## brannerite-type ZnV2O6 (space group C2/m), interstitial Zn
r2SCAN with HSE06 band edges results
remark: further charges may be stable
E_ZPL (hole capture, initial charge +1): 2.50 eV
relaxation energy for hole capture in charge state +1: 0.46 eV
average vibrational quantum for hole capture by a center of charge +1: 84 meV
Huang–Rhys factor S (lower bound, hole capture, q = +1): 5.5
ΔE_b (classical, nonradiative hole capture, q = +1): 2.25 eV
vertical emission energy for radiative hole capture by the +1 state: 2.04 eV

## ordered Sn0.75Ge0.25O2 (space group Immm, #71), Ge-on-Sn antisite, site 4f at 0.25 0.5 0
DD-RSH-CAM results
zero-phonon energy for electron capture at a centre of charge +1: 2.55 eV
Franck–Condon shift for electron capture at charge +1: 1.53 eV
mean phonon energy ħω for electron capture at q = +1: 54 meV
Huang–Rhys factor (lower bound) for electron capture in the +1 charge state: 28.5
classical energy barrier to non-radiative electron capture by the defect in charge state +1: 0.17 eV
vertical emission energy for radiative electron capture by the +1 state: 1.02 eV

## 3C-carborundum (space group F-43m, #216), Cr substitutional on Si
HSE06 results
zero-phonon energy for electron capture at a centre of charge +1: 2.05 eV
Franck–Condon shift for electron capture at charge +1: 0.33 eV
mean phonon energy ħω for electron capture at q = +1: 94 meV
Huang–Rhys factor (lower bound) for electron capture in the +1 charge state: 3.5
classical energy barrier to non-radiative electron capture by the defect in charge state +1: 2.28 eV
vertical emission energy for radiative electron capture by the +1 state: 1.73 eV

## diantimony trioxide (space group Pccn, #56), Cu in an interstitial position
r2SCAN with HSE06 band edges results
E_ZPL (hole capture, initial charge -1): 2.29 eV
relaxation energy for hole capture in charge state -1: 0.60 eV
average vibrational quantum for hole capture by a center of charge -1: 52 meV
Huang–Rhys factor S (lower bound, hole capture, q = -1): 11.5
ΔE_b (classical, nonradiative hole capture, q = -1): 1.18 eV
vertical emission energy for radiative hole capture by the -1 state: 1.69 eV